DFT results

r2SCAN+rVV10 gives Mn2PS6 [P-31m] an average phonon frequency ⟨ω⟩ of 269 1/cm, a Debye temperature ΘD based on the mean phonon frequency ⟨ω⟩ of 516 K, a widest phononic band gap of 0 1/cm, a zero-point energy of 50.0 meV atom⁻¹ and a specific heat cv at 298 K of 0.581 kJ/(kg K).